DFT results

r²SCAN predicts that Cd3V2O8 (space group C2/m) has a unit cell volume of 337.2 Å³, a number of formula units Z of 2 and a volume per atom of 12.97 Å³.

DFT-LDA gives SSe2Sn5Te2 (space group R3m, No. 160) a unit cell volume (hexagonal axes, 30 atoms) of 808.9 Å³.

PET-MAD-S 1.6 (machine-learned potential) predicts that GePb5Te6 (space group C2/m, No. 12) has a conventional cell volume (Z = 2) of 809.4 Å³ and a volume per atom of 33.72 Å³.

r²SCAN predicts that CuRh2Se4 (copper rhodium selenide) (space group Fd-3m, No. 227) has a cell volume V (56 atoms) of 1094 Å³ and a volume per atom of 19.53 Å³.

HSE predicts that Ti4CoCuAl4 intermetallic (space group Amm2, No. 38) has a volume of the unit cell (Z = 2) of 293.9 Å³.

r²SCAN predicts that VW3P8 (vanadium tungsten phosphide) (space group Cm, No. 8) has a unit cell volume of 347.3 Å³ and a number of atoms in the cell of 24.

GGA-PBEsol gives KCu3MnS4 (potassium copper manganese sulfide) (space group P-43m, No. 215) a unit cell volume of 183.6 Å³ and a number of formula units Z of 1.

DFT-LDA predicts that Al (space group Fm-3m, No. 225) has a cell volume (4 atoms) of 62.52 Å³.

r²SCAN gives HfCo6Ge6 (hafnium cobalt germanide) (space group P6/mmm, No. 191) a volume of the unit cell (13 atoms) of 166.8 Å³.

DFT-LDA predicts that Nb2MoN3 (niobium molybdenum nitride) (space group P-6m2, No. 187) has a conventional cell volume of 60.83 Å³ and a number of atoms in the cell of 6.

r²SCAN predicts that In4PSb3 (space group P-43m, No. 215) has a volume of the conventional unit cell of 261.1 Å³, a number of formula units Z of 1 and a volume per atom of 32.64 Å³.

r²SCAN predicts that perovskite-type BRh3Tm has a cell volume of 71.20 Å³ and a number of formula units Z of 1.